Calculated properties

- MgSb2O4 (P4_2/mbc), neutral missing Sb atom, Sb-rich growth conditions: r²SCAN formation enthalpy 6.15 eV
- NiGa5 (I4/mcm), neutral missing Ni atom, Ni-rich growth conditions: r²SCAN formation enthalpy 1.77 eV
- ZrSiC2 (P3m1), neutral missing C atom (4-fold site), 36-atom simulation cell, with respect to the elemental phases: GGA-PBEsol formation enthalpy 0.48 eV
- alpha-zirconium monosilicide, neutral missing Zr atom, Zr-rich growth conditions: r²SCAN formation enthalpy 4.04 eV
- BiP (P2/m), neutral P vacancy, 32-atom cell, Bi-rich: r2SCAN+SOC (remark: doubtful: it includes the strain energy of another functional's geometry) formation enthalpy 1.32 eV
- R-niobia, neutral missing Nb atom, Nb-rich growth conditions: r²SCAN formation enthalpy 13.30 eV
- Sr3Ag2 (R-3), neutral missing Ag atom, 30-atom simulation cell, Ag-rich chemical potentials: MACE-MPA-0 (machine-learned potential) formation enthalpy 0.83 eV
- Sc3Pd12Sb (P4/mmm), neutral Pd vacancy (site 5 of 5), 32-atom cell, from the pure elements: r²SCAN formation enthalpy 1.31 eV
- 6H-Ba3InRu2O9, neutral missing In atom, In-rich growth conditions: r²SCAN formation enthalpy 3.30 eV
- Sn3GeO8 (Immm), neutral missing Sn atom, lattice site 2a (0 0 0), μ_Sn at the Sn-rich limit: r²SCAN formation enthalpy 11.60 eV
- Cd4BeS5 (I-4), neutral missing Cd atom, Cd-rich growth conditions: r2SCAN+rVV10 formation enthalpy 3.98 eV
- InGaN2 (Cc), neutral In-on-Ga antisite (site 1 of 2), 32-atom simulation cell, with respect to the elemental phases: r²SCAN formation enthalpy 1.10 eV
- Y3Cu2Al (P4/mmm), neutral Y vacancy (14-fold site), 24-atom cell, from the pure elements: GGA-PBEsol formation enthalpy 1.80 eV
- NiPS (Pca2_1), neutral missing Ni atom, 24-atom simulation cell, with respect to the elemental phases: GGA-PBEsol formation enthalpy 2.38 eV
- Pb4S3Se (P2/m), neutral S vacancy (site 1 of 3), 32-atom cell, from the pure elements: MACE-MPA-0 (machine-learned potential) (remark: doubtful: it includes the strain energy of another functional's geometry) formation enthalpy 2.01 eV
- Rb2AsP2 (Fmmm), neutral P-on-As antisite, 50-atom cell, from the pure elements: HSE (remark: doubtful: it includes the strain energy of another functional's geometry) formation enthalpy -0.10 eV
- Ga5AlNP5 (Pm), neutral N-on-P antisite (site 2 of 5), 24-atom cell, from the pure elements: HSE (remark: doubtful: it includes the strain energy of another functional's geometry) formation enthalpy 0.78 eV
- TaMoFe4 (F-43m), neutral Fe-on-Ta antisite, 24-atom simulation cell, with respect to the elemental phases: r²SCAN (remark: doubtful) formation enthalpy 1.17 eV
- orthorhombic perovskite copper(II) selenite, neutral missing Cu atom, Cu-rich growth conditions: r²SCAN formation enthalpy 3.25 eV
- Ag2Sb2O7 (Fd-3m), neutral missing O atom, O-rich growth conditions: r²SCAN formation enthalpy 0.04 eV
- ScMo5 (Cmmm), neutral Sc-on-Mo antisite (next to 6 Mo and 2 Sc), 36-atom simulation cell, Sc-rich chemical potentials: r2SCAN+SOC formation enthalpy 0.78 eV
- Hf3Zr3CN5 (P3m1), neutral N vacancy (site 5 of 5), 36-atom cell, from the pure elements: DFT-LDA (remark: doubtful: it includes the strain energy of another functional's geometry) formation enthalpy 4.25 eV
- Pt9CuZn2 (P4/mmm), neutral missing Pt atom (site 1 of 4), 48-atom simulation cell, with respect to the elemental phases: PET-OMat-S (machine-learned potential) formation enthalpy 1.38 eV
- Sr3AlO (Pm-3m), neutral H interstitial, 40-atom simulation cell, with respect to the elemental phases: DFT-LDA (remark: doubtful: it includes the strain energy of another functional's geometry) formation enthalpy -0.81 eV